Crystal & Space group & Case & Functional & Remark & Result \\
\hline
Mn3Ge & P63/mmc & +0.8% uniaxial strain along [1-100] & SevenNet-0 (machine-learned potential) & - & energy relative to the unstrained cell 0.257 meV/atom; uniaxial stress, positive in tension 0.893 GPa \\
Sr2AlMoO6 & I4/mmm, tetragonal & - & r2SCAN+U & - & formation energy -2.98 eV/atom \\
cubic CdTe & - & Cd_i & DD-RSH-CAM & further charges may be stable & zero phonon line (hole capture at charge +1) 1.61 eV; relaxation energy (hole capture at charge +1) 0.62 eV; emission peak if radiative (hole capture at charge +1) 0.99 eV; emission width at 300 K (hole capture at charge +1) 0.43 eV \\
BeSiAsP & I212121, orthorhombic & Al_Si, defect formation energy minimized over growth conditions & r2SCAN with HSE06 band edges & - & formation energy with Fermi level at valence band top (charge 0) 0.99 eV; formation energy with Fermi level at valence band top (charge -1) 1.05 eV \\
Sr2TiPbO6 & Fm-3m, cubic & using the Ba2TiPbO6 cell parameters & PBEsol & - & lowest optical phonon at the zone centre (negative if imaginary) -162.6 cm⁻¹; mean electronic relative permittivity 5.825; long-wavelength refractive index (mean over directions) 2.413; birefringence (extraordinary less ordinary index) 0.000 \\
BaCaLi2Zn2 & P-3m1 & - & PBEsol & without LO-TO splitting & highest zone-center phonon 309 cm-1 \\
RuIr5 (110) & P4/mmm, tetragonal & 3.8 Å thick film & HSE06 & - & density of states within about 0.2 eV of the Fermi level 1.406 states/eV per atom \\
CaB6 & Pm-3m, cubic & - & HSE06+SOC & - & undoped carriers of each sign (300 K) 1.2e+16 per cm³; undoped carriers of each sign (600 K) 1.3e+18 per cm³; undoped carriers of each sign (900 K) 7.9e+18 per cm³ \\
Cd3ZnTe2Se2 & Cm & P1 order with 50% unlike pairs & mBEEF & doubtful: it includes the strain energy of another functional's geometry & formation energy -0.60 eV/atom \\
Mg2ZrIn4Sn & I4/mmm, tetragonal & - & r2SCAN & - & elastic constant (C11) 87.1 GPa; elastic constant (C12) 41.6 GPa; elastic constant (C13) 55.2 GPa; elastic constant (C33) 92.0 GPa; elastic constant (C44) 30.4 GPa; elastic constant (C66) 26.7 GPa \\
ZrN(100) on a V2AlC(0001) substrate & - & - & r2SCAN+rVV10 & - & work of separation 2.80 J/m²; shortest distance across 2.07 Å; contact potential -2.68 eV \\
C3H6BrLiN2 & P21/c, monoclinic & - & r2SCAN+rVV10 & - & electron effective mass 3.60 m_e \\
Sr3Sc2Ge3O12 & Ia-3d & - & HSE06 & - & theoretical least direct gap 5.24 eV; theoretical band gap with spin-orbit coupling 5.24 eV \\
LaPd3S4 & Pm-3n & - & r2SCAN & metallic, and in good metals electrons carry most of the heat & bulk over shear modulus 3.01; longitudinal sound speed 4.98 km/s; transverse sound speed 2.39 km/s; mean sound speed 2.68 km/s; Debye temperature 298 K; minimum lattice thermal conductivity 0.75 W/(m K) \\
MnCo & Pmma, orthorhombic & - & optB86b-vdW & - & density of states within about 0.2 eV of the Fermi level 1.011 states/eV per atom; mean Fermi velocity 2.758 10⁵ m/s \\
Sr4Mg3 & I4/mmm & - & r2SCAN & - & bulk modulus 18 GPa \\
In3GeO6 & Cmc21, orthorhombic & - & r2SCAN & - & rms displacement along one axis at 298 K (In) 0.077 Å; rms displacement along one axis at 298 K (Ge) 0.073 Å; rms displacement along one axis at 298 K (O) 0.096 Å \\
Na4InNp3S8 & R-3m, rhombohedral & - & r2SCAN & - & states at Fermi level with spin-orbit coupling 0.23 per eV per atom \\
Hf4CN3 & R-3m, rhombohedral & - & r2SCAN & metallic, and in good metals electrons carry most of the heat & electronic thermal conductivity by Wiedemann Franz at 300 K 46 W/(m K); bulk over shear modulus 1.50; longitudinal sound speed 6.16 km/s; transverse sound speed 3.66 km/s; mean sound speed 4.05 km/s; Debye temperature 530 K; minimum lattice thermal conductivity 1.4 W/(m K) \\
Sr2SnO4 (110) & Cmce, orthorhombic & 5.2 Å thick film & HISS & - & surface electron affinity 1.57 eV \\
BaCu2V2O8 & I-42d, tetragonal & - & r2SCAN+U & - & energy above hull 0.0 meV/atom; density 4.92 g/cm³ \\
CsDy2Ag3Te5 & Cmcm, orthorhombic & - & r2SCAN+rVV10 & - & electrons per atom (filled shells, Cs 5p) 6.0; band centre from the valence band top (filled shells, Cs 5p) -8.79 eV; electrons per atom (filled shells, Ag 4d) 9.9; band centre from the valence band top (filled shells, Ag 4d) -4.38 eV; electrons per atom (filled shells, Dy 5d) 1.9; electrons per atom (filled shells, Te 5s) 1.8 \\
Ba2Zn2F9 & Pnma & - & HSE06 & - & sizes of the largest moments within atomic spheres (F) 0.19 μB; sizes of the largest moments within atomic spheres (Zn) 0.16 μB \\
AgCu3Al12 & Fmmm, orthorhombic & Li_Cu (next to 4 Ag and 8 Al), 1-in-6 replacement & HSE06 & - & density of states within about 0.4 eV of the Fermi level 0.254 states/eV per atom \\